Crystal & Space group & System & Functional & Remark & Result \\
\hline
C & Fd-3m & P on C's site next to S on C's site & HSE06 & P_C–S_C(+3) may not be converged; shallow levels aren't counted & highest stable charge 3 e \\
4H-SiC & - & C_Si-Ti_Si associate & HSE06 & shallow levels aren't counted & highest stable charge 0 e; lowest stable charge -1 e \\
diamond cubic Si & Fd-3m & Sn on Si's site next to interstitial Cl & HSE06 & Sn_Si–Cl_i(+1) is lower with its parts further apart; shallow levels aren't counted & highest stable charge 1 e \\
zinc-blende Si0.5Ge0.5 & F-43m, #216 & C_Si-P_Ge associate, ordered arrangement of the alloy atoms & HSE06 & C_Si–P_Ge(+1) can rearrange into a lower defect; shallow levels aren't counted & highest stable charge 1 e \\
cubic In2O3 & - & V_O-V_O associate & HSE06 & shallow levels aren't counted & highest stable charge 4 e; lowest stable charge 2 e \\
MgO & Fm-3m & Ga on Mg's site next to a vacancy of O & HSE06 & shallow levels aren't counted & highest stable charge 3 e; lowest stable charge -1 e \\